Computed values

Cs2LiBiCl6 in No. 225 | DFT (PBEsol) | unit-cell volume (40 atoms) 1155 Å³
ZrMn3CoCu in R3m | DFT (r2SCAN) (remark: doubtful: it relaxed to a cell whose proportions differ from the given one's by over 8%) | unit-cell volume (hexagonal axes) 262.9 Å³ | number of atoms in the cell 18 | volume per atom 14.61 Å³
CaIr2SiP in No. 107 | optB88-vdW | unit cell volume 166.6 Å³ | number of atoms in the cell 10 | volume per atom 16.66 Å³
CuCd2GaS4 in No. 121 | DFT (r2SCAN) | unit cell volume 349.8 Å³ | number of formula units Z 2 | volume per atom 21.86 Å³
niobium arsenide (NbAs) in No. 187 | DFT (r2SCAN) | unit cell volume (2 atoms) 35.20 Å³
NaCl-type cupric oxide | DFT (LDA) | unit-cell volume (Z = 4) 70.28 Å³ | volume per atom 8.785 Å³
Ni3Ga3Ge4 in No. 229 | DFT (r2SCAN) | volume of the unit cell (40 atoms) 594.8 Å³ | volume per atom 14.87 Å³
In2NbVO8 in P2 | CHGNet 0.3.0 (machine-learned potential) | volume of the conventional unit cell 145.1 Å³ | number of formula units Z 1
In3Al2Sb5 in No. 119 | r2SCAN+D3(BJ) | unit-cell volume 645.8 Å³ | number of formula units Z 2 | volume per atom 32.29 Å³
LaY2Ag3 in P4/mmm | BEEF-vdW | unit cell volume 155.0 Å³ | number of formula units Z 1
Nb3N2 in No. 162 | DFT (r2SCAN) | unit cell volume (20 atoms) 247.8 Å³
Mo3Pt4Co in No. 35 | MACE-MPA-0 (machine-learned potential) | volume of the conventional unit cell (Z = 2) 239.5 Å³
Ni3Fe in No. 139 | MACE-MPA-0 (machine-learned potential) | conventional cell volume 89.40 Å³ | number of formula units Z 2
NiSeS in No. 198 | DFT (r2SCAN) | unit cell volume 191.5 Å³ | number of atoms in the cell 12
dicesium trisulfide (Cs2S3) in No. 36 | DFT (LDA) | unit cell volume 610.7 Å³ | number of atoms in the cell 20 | volume per atom 30.54 Å³
PtNiCu2 in No. 8 | DFT (PBEsol) | cell volume (Z = 2) 97.29 Å³
Rh3CuNi4 in P4/mmm | rev-vdW-DF2 | cell volume (Z = 1) 96.05 Å³ | volume per atom 12.01 Å³
SrAu2GaSn in No. 44 | DFT (r2SCAN) | unit cell volume 231.5 Å³ | number of atoms in the cell 10
Mn3Fe2Ni2 in No. 160 | MEAM (force field) | volume of the unit cell (hexagonal axes) 248.4 Å³ | number of formula units Z 3 | volume per atom 11.83 Å³
NbCoSn in No. 189 | DFT (PBEsol) | unit cell volume (9 atoms) 143.1 Å³
Ag2CaI4 in No. 12 | PET-OMAD-S (machine-learned potential) | unit cell volume (14 atoms) 495.7 Å³
B2 MgTl in No. 221 | DFT (r2SCAN) | cell volume 47.88 Å³ | number of atoms in the cell 2 | volume per atom 23.94 Å³
Zr3Si7C7N3 in No. 156 | DFT (PBE) | volume of the unit cell (20 atoms) 225.8 Å³ | volume per atom 11.29 Å³
Mn2NiCdSb2 in R3m | PET-OMat-S (machine-learned potential) | unit cell volume (hexagonal axes, Z = 3) 381.0 Å³